With r²SCAN, we obtain for Mg2ScPN4 in Pmn21 a largest shear thickness coupling k2 of 19.7 %, a largest clamped film e31f of 2.04 C/m² and a largest harvesting figure of 31.7 GPa.

Calculations on PdCoO2(0001) [R-3m] deposited on LuPO4(110) [I4_1/amd] with r2SCAN+rVV10 (remark: this method failed a lab check: work of separation) yield a work of separation of 1.71 J/m².

Calculations on LaScRhSi2 in I-4m2 with r²SCAN yield a calculated band gap of 0.00 eV.

Calculations on the Mössbauer signal from 193Ir nuclei in In6IrO12 in R-3 with r²SCAN yield an isomer shift against Ir metal (Ir) of 0.80 mm/s.

Calculations on a β-Ga1.75In0.25O3/β-In0.5Al1.5O3 heterostructure, pseudomorphic on β-In0.5Al1.5O3(001) with a dielectric-dependent hybrid with spin–orbit coupling yield an electron barrier from the first layer into the second of 0.947 eV, a calculated first layer's gap of 4.863 eV and a calculated second layer's gap of 6.105 eV.

Calculations on Ti8PdAu3 in P4/mmm with r²SCAN yield a unscreened plasma energy of free electrons of 3.51 eV, a least unscreened plasma energy over polarisations of 2.84 eV, a lowest plasmon of 12.70 eV, a plasmonic quality −ε1/ε2 at 633 nm of 0.12, a sunlight absorbed by an opaque piece of 40 % and a daylight through a 10 nm film of 17 %.

With r²SCAN, we obtain for BaAlIrO6 in P312 (remark: may be too low, without LO-TO splitting) a highest phonon frequency of 754 cm-1.

Calculations on Co2O(PO4) in I4_1/amd with r2SCAN+U (remark: without LO-TO splitting) yield a highest zone-center phonon frequency of 1038 cm⁻¹.

With r²SCAN, we obtain for Ni9GeSb2 in P4/mmm a density of states within about 0.4 eV of the Fermi level of 0.685 states/eV per atom.

With r²SCAN, we obtain for Zr4ON in P-3m1 a volume of 16.2 Å³ per atom.

With HSE06, we obtain for LaCr2SiGeC in P4mm a net magnetic moment of 0.70 μB per atom.

With r²SCAN, we obtain for Cr3N2 in I4/mmm a net magnetic moment of 0.41 μB per atom.

Calculations on Pb2Sc14N10S3 in P-6m2 with r²SCAN yield a volume of 14.1 Å³ per atom.

Calculations on an Y5Ir3(10-12) slab in P6_3/mcm with r²SCAN yield a surface energy of 1.01 J/m².

With HSE06, we obtain for Cu2CdSe4 in I4_1/a a calculated band gap of 0.00 eV.

With r²SCAN, we obtain for Ag2CuInF6 in P2_1/c a site moments (Cu) of 0.20 μB.